First-principles data

| formula | space group | case | theory | remark | result |
|---|---|---|---|---|---|
| monoclinic InGa2As3 | No. 9 | free carriers (electrons) | r2SCAN + SOC | The undoped crystal's own electrons and holes change the coefficient by 10 μV/K or more up to 10¹⁸ per cm³ at 900 K, and the second set's often at heavier doping and lower temperature too. Those values hang on the gap, and on giving electrons and holes the same relaxation time. r2SCAN usually makes a gap too narrow. HSE06 gives these bands a gap of 0.91 eV | S at carrier concentration 1e+18 cm⁻³ and T = 900 K -246 uV/K; S at carrier concentration 1e+19 cm⁻³ and T = 900 K -122 uV/K |
| orthorhombic SnO2 | No. 60 | free carriers (electrons) | HSE06 + SOC | - | S at carrier concentration 1e+18 cm⁻³ and T = 900 K -447 uV/K; S at carrier concentration 1e+19 cm⁻³ and T = 900 K -254 uV/K; S at carrier concentration 1e+20 cm⁻³ and T = 900 K -94 uV/K |
| titanite (CaTiSiO5) | No. 15 | free carriers (electrons) | HSE06 + SOC | - | S at carrier concentration 1e+18 cm⁻³ and T = 900 K -816 uV/K; S at carrier concentration 1e+19 cm⁻³ and T = 900 K -618 uV/K; S at carrier concentration 1e+20 cm⁻³ and T = 900 K -420 uV/K; S at carrier concentration 1e+21 cm⁻³ and T = 900 K -227 uV/K |
| tetragonal HfZr2Ni4Sb4 | No. 121 | mobile holes (h⁺) | r2SCAN + SOC | The undoped crystal's own electrons and holes change the coefficient by 10 μV/K or more up to 10¹⁸ per cm³ at 600 K and up to 10¹⁹ at 900 K, and the second set's often at heavier doping and lower temperature too. Those values, of which some even have their sign reversed, hang on the gap, and on giving electrons and holes the same relaxation time. HSE06 gives these bands a gap of 0.82 eV | S at carrier concentration 1e+18 cm⁻³ and T = 900 K -90 uV/K; S at carrier concentration 1e+19 cm⁻³ and T = 900 K 326 uV/K; S at carrier concentration 1e+20 cm⁻³ and T = 900 K 379 uV/K; S at carrier concentration 1e+21 cm⁻³ and T = 900 K 192 uV/K |
| Ba4BiAsO | I4mm | holes | HSE06 + SOC | - | S at carrier concentration 1e+18 cm⁻³ and T = 900 K 375 uV/K; S at carrier concentration 1e+19 cm⁻³ and T = 900 K 325 uV/K; S at carrier concentration 1e+20 cm⁻³ and T = 900 K 152 uV/K; S at carrier concentration 1e+21 cm⁻³ and T = 900 K 60 uV/K |
| rhombohedral CaZn3(CO3)4 | No. 155 | mobile holes (h⁺) | r2SCAN + SOC | - | S at carrier concentration 1e+18 cm⁻³ and T = 900 K 805 uV/K; S at carrier concentration 1e+19 cm⁻³ and T = 900 K 607 uV/K; S at carrier concentration 1e+20 cm⁻³ and T = 900 K 409 uV/K; S at carrier concentration 1e+21 cm⁻³ and T = 900 K 214 uV/K |
| SrRh2B2 | Fddd | electrons | r2SCAN + SOC | The undoped crystal's own electrons and holes change the coefficient by 10 μV/K or more up to 10²¹ per cm³ at 300 K, up to 10²¹ at 600 K and up to 10²¹ at 900 K, and the second set's often at heavier doping and lower temperature too. Those values, of which some even have their sign reversed, hang on the overlap, and on giving electrons and holes the same relaxation time. r2SCAN can close a real gap. HSE06 gives these bands no gap | S at carrier concentration 1e+18 cm⁻³ and T = 900 K 21 uV/K; S at carrier concentration 1e+19 cm⁻³ and T = 900 K 20 uV/K; S at carrier concentration 1e+20 cm⁻³ and T = 900 K 19 uV/K; S at carrier concentration 1e+21 cm⁻³ and T = 900 K -1 uV/K |
| Cs4Sb2O5 | Cm | holes | HSE06 + SOC | - | S at carrier concentration 1e+18 cm⁻³ and T = 900 K 742 uV/K; S at carrier concentration 1e+19 cm⁻³ and T = 900 K 544 uV/K; S at carrier concentration 1e+20 cm⁻³ and T = 900 K 345 uV/K; S at carrier concentration 1e+21 cm⁻³ and T = 900 K 142 uV/K |
| monoclinic Ag2SiS3 | No. 14 | mobile holes (h⁺) | r2SCAN + SOC | - | S at carrier concentration 1e+18 cm⁻³ and T = 900 K 765 uV/K; S at carrier concentration 1e+19 cm⁻³ and T = 900 K 567 uV/K; S at carrier concentration 1e+20 cm⁻³ and T = 900 K 369 uV/K; S at carrier concentration 1e+21 cm⁻³ and T = 900 K 178 uV/K |
| orthorhombic ZrOsSi | No. 62 | mobile holes (h⁺) | HSE06 + SOC | - | S at carrier concentration 1e+18 cm⁻³ and T = 900 K -16 uV/K; S at carrier concentration 1e+19 cm⁻³ and T = 900 K -10 uV/K; S at carrier concentration 1e+20 cm⁻³ and T = 900 K 40 uV/K; S at carrier concentration 1e+21 cm⁻³ and T = 900 K 124 uV/K |
| monoclinic BaS4O13 | No. 15 | free carriers (electrons) | HSE06 + SOC | - | S at carrier concentration 1e+18 cm⁻³ and T = 900 K -605 uV/K; S at carrier concentration 1e+19 cm⁻³ and T = 900 K -408 uV/K; S at carrier concentration 1e+20 cm⁻³ and T = 900 K -216 uV/K; S at carrier concentration 1e+21 cm⁻³ and T = 900 K -58 uV/K |
| orthorhombic BaCaMgBi2 | No. 36 | free carriers (electrons) | HSE06 + SOC | - | S at carrier concentration 1e+18 cm⁻³ and T = 900 K -22 uV/K; S at carrier concentration 1e+19 cm⁻³ and T = 900 K -102 uV/K; S at carrier concentration 1e+20 cm⁻³ and T = 900 K -147 uV/K |
| famatinite Cu3SbS4 | No. 121 | mobile holes (h⁺) | HSE06 + SOC | - | S at carrier concentration 1e+18 cm⁻³ and T = 900 K 20 uV/K; S at carrier concentration 1e+19 cm⁻³ and T = 900 K 179 uV/K; S at carrier concentration 1e+20 cm⁻³ and T = 900 K 309 uV/K; S at carrier concentration 1e+21 cm⁻³ and T = 900 K 142 uV/K |
| monoclinic Ba5SrS6 | No. 12 | free carriers (electrons) | r2SCAN + SOC | - | S at carrier concentration 1e+18 cm⁻³ and T = 900 K -643 uV/K; S at carrier concentration 1e+19 cm⁻³ and T = 900 K -445 uV/K; S at carrier concentration 1e+20 cm⁻³ and T = 900 K -251 uV/K; S at carrier concentration 1e+21 cm⁻³ and T = 900 K -88 uV/K |
| hexagonal TmAgSn | No. 186 | mobile holes (h⁺) | r2SCAN + SOC | The undoped crystal's own electrons and holes change the coefficient by 10 μV/K or more up to 10²⁰ per cm³ at 300 K, up to 10²¹ at 600 K and up to 10²¹ at 900 K, and the second set's often at heavier doping and lower temperature too. Those values, of which some even have their sign reversed, hang on the overlap, and on giving electrons and holes the same relaxation time. r2SCAN can close a real gap. In the DFT code and without spin-orbit coupling, HSE06 gives these bands no gap | S at carrier concentration 1e+18 cm⁻³ and T = 900 K -31 uV/K; S at carrier concentration 1e+19 cm⁻³ and T = 900 K -31 uV/K; S at carrier concentration 1e+20 cm⁻³ and T = 900 K -30 uV/K; S at carrier concentration 1e+21 cm⁻³ and T = 900 K 11 uV/K |
| hexagonal LiTcO4·3H2O | No. 186 | free carriers (electrons) | HSE06 + SOC | The electrons are so heavy that they may hop rather than move in bands, which the calculation assumes | S at carrier concentration 1e+18 cm⁻³ and T = 900 K -904 uV/K; S at carrier concentration 1e+19 cm⁻³ and T = 900 K -706 uV/K; S at carrier concentration 1e+20 cm⁻³ and T = 900 K -507 uV/K; S at carrier concentration 1e+21 cm⁻³ and T = 900 K -307 uV/K |
| rocksalt NaCl | - | mobile holes (h⁺) | r2SCAN + SOC | - | S at carrier concentration 1e+18 cm⁻³ and T = 900 K 893 uV/K; S at carrier concentration 1e+19 cm⁻³ and T = 900 K 695 uV/K; S at carrier concentration 1e+20 cm⁻³ and T = 900 K 497 uV/K; S at carrier concentration 1e+21 cm⁻³ and T = 900 K 304 uV/K |
| TaNiB2 | Pnma | holes | r2SCAN + SOC | The undoped crystal's own electrons and holes change the coefficient by 10 μV/K or more up to 10²¹ per cm³ at 300 K, up to 10²¹ at 600 K and up to 10²¹ at 900 K, and the second set's often at heavier doping and lower temperature too. Those values hang on the overlap, and on giving electrons and holes the same relaxation time. r2SCAN can close a real gap. HSE06 gives these bands no gap | S at carrier concentration 1e+18 cm⁻³ and T = 900 K 1 uV/K; S at carrier concentration 1e+19 cm⁻³ and T = 900 K 1 uV/K; S at carrier concentration 1e+20 cm⁻³ and T = 900 K 1 uV/K; S at carrier concentration 1e+21 cm⁻³ and T = 900 K 4 uV/K |
| 6R-CaGe2 | R-3m | holes | HSE06 + SOC | - | S at carrier concentration 1e+18 cm⁻³ and T = 900 K -74 uV/K; S at carrier concentration 1e+19 cm⁻³ and T = 900 K -73 uV/K; S at carrier concentration 1e+20 cm⁻³ and T = 900 K -61 uV/K |
| rhombohedral RbDyS2 | No. 166 | free carriers (electrons) | r2SCAN + SOC | - | S at carrier concentration 1e+18 cm⁻³ and T = 900 K -676 uV/K; S at carrier concentration 1e+19 cm⁻³ and T = 900 K -478 uV/K; S at carrier concentration 1e+20 cm⁻³ and T = 900 K -283 uV/K; S at carrier concentration 1e+21 cm⁻³ and T = 900 K -115 uV/K |
| monoclinic CaLa2PtO6 | No. 14 | free carriers (electrons) | r2SCAN + SOC | - | S at carrier concentration 1e+18 cm⁻³ and T = 900 K -831 uV/K; S at carrier concentration 1e+19 cm⁻³ and T = 900 K -632 uV/K; S at carrier concentration 1e+20 cm⁻³ and T = 900 K -434 uV/K; S at carrier concentration 1e+21 cm⁻³ and T = 900 K -236 uV/K |
| orthorhombic Ca3InP3 | No. 62 | mobile holes (h⁺) | HSE06 + SOC | - | S at carrier concentration 1e+18 cm⁻³ and T = 900 K 633 uV/K; S at carrier concentration 1e+19 cm⁻³ and T = 900 K 435 uV/K; S at carrier concentration 1e+20 cm⁻³ and T = 900 K 244 uV/K; S at carrier concentration 1e+21 cm⁻³ and T = 900 K 95 uV/K |
| Bi4GeSe7 | P-3m1 | electrons | r2SCAN + SOC | The undoped crystal's own electrons and holes change the coefficient by 10 μV/K or more up to 10¹⁸ per cm³ at 300 K, up to 10¹⁹ at 600 K and up to 10¹⁹ at 900 K, and the second set's often at heavier doping and lower temperature too. Those values hang on the gap, and on giving electrons and holes the same relaxation time. r2SCAN usually makes a gap too narrow. HSE06 gives these bands a gap of 0.23 eV | S at carrier concentration 1e+19 cm⁻³ and T = 900 K -96 uV/K; S at carrier concentration 1e+20 cm⁻³ and T = 900 K -121 uV/K |
| Sr3Al3N5 | P-1 | holes | HSE06 + SOC | - | S at carrier concentration 1e+18 cm⁻³ and T = 900 K 768 uV/K; S at carrier concentration 1e+19 cm⁻³ and T = 900 K 569 uV/K; S at carrier concentration 1e+20 cm⁻³ and T = 900 K 371 uV/K; S at carrier concentration 1e+21 cm⁻³ and T = 900 K 172 uV/K |
| orthorhombic Al2HfO5 | No. 63 | mobile holes (h⁺) | r2SCAN + SOC | - | S at carrier concentration 1e+18 cm⁻³ and T = 900 K 801 uV/K; S at carrier concentration 1e+19 cm⁻³ and T = 900 K 602 uV/K; S at carrier concentration 1e+20 cm⁻³ and T = 900 K 406 uV/K; S at carrier concentration 1e+21 cm⁻³ and T = 900 K 220 uV/K |
| trigonal RbGeIO6 | No. 149 | free carriers (electrons) | r2SCAN + SOC | - | S at carrier concentration 1e+18 cm⁻³ and T = 900 K -595 uV/K; S at carrier concentration 1e+19 cm⁻³ and T = 900 K -398 uV/K; S at carrier concentration 1e+20 cm⁻³ and T = 900 K -210 uV/K; S at carrier concentration 1e+21 cm⁻³ and T = 900 K -68 uV/K |
| triclinic BaAu2GeSeS3 | No. 1 | free carriers (electrons) | HSE06 + SOC | - | S at carrier concentration 1e+18 cm⁻³ and T = 900 K -562 uV/K; S at carrier concentration 1e+19 cm⁻³ and T = 900 K -367 uV/K; S at carrier concentration 1e+20 cm⁻³ and T = 900 K -190 uV/K; S at carrier concentration 1e+21 cm⁻³ and T = 900 K -73 uV/K |
| tetragonal Ag2MgTiSe4 | No. 82 | mobile holes (h⁺) | r2SCAN + SOC | The undoped crystal's own electrons and holes change the coefficient by 10 μV/K or more up to 10¹⁸ per cm³ at 900 K, and the second set's often at heavier doping and lower temperature too. Those values hang on the gap, and on giving electrons and holes the same relaxation time. r2SCAN usually makes a gap too narrow. HSE06 gives these bands a gap of 2.02 eV | S at carrier concentration 1e+18 cm⁻³ and T = 900 K 732 uV/K; S at carrier concentration 1e+19 cm⁻³ and T = 900 K 568 uV/K; S at carrier concentration 1e+20 cm⁻³ and T = 900 K 371 uV/K; S at carrier concentration 1e+21 cm⁻³ and T = 900 K 180 uV/K |
| Cu2SO4 | Fddd | holes | r2SCAN + SOC | - | S at carrier concentration 1e+18 cm⁻³ and T = 900 K 828 uV/K; S at carrier concentration 1e+19 cm⁻³ and T = 900 K 634 uV/K; S at carrier concentration 1e+20 cm⁻³ and T = 900 K 436 uV/K; S at carrier concentration 1e+21 cm⁻³ and T = 900 K 236 uV/K |
| monoclinic Ti3SnO7 | No. 11 | free carriers (electrons) | r2SCAN + SOC | - | S at carrier concentration 1e+18 cm⁻³ and T = 900 K -805 uV/K; S at carrier concentration 1e+19 cm⁻³ and T = 900 K -610 uV/K; S at carrier concentration 1e+20 cm⁻³ and T = 900 K -412 uV/K; S at carrier concentration 1e+21 cm⁻³ and T = 900 K -217 uV/K |
| delta-SrSiO3 | - | mobile holes (h⁺) | HSE06 + SOC | - | S at carrier concentration 1e+18 cm⁻³ and T = 900 K 745 uV/K; S at carrier concentration 1e+19 cm⁻³ and T = 900 K 547 uV/K; S at carrier concentration 1e+20 cm⁻³ and T = 900 K 348 uV/K; S at carrier concentration 1e+21 cm⁻³ and T = 900 K 142 uV/K |
| monoclinic MgCdO2 | No. 8 | mobile holes (h⁺) | r2SCAN + SOC | - | S at carrier concentration 1e+18 cm⁻³ and T = 900 K 785 uV/K; S at carrier concentration 1e+19 cm⁻³ and T = 900 K 591 uV/K; S at carrier concentration 1e+20 cm⁻³ and T = 900 K 393 uV/K; S at carrier concentration 1e+21 cm⁻³ and T = 900 K 198 uV/K |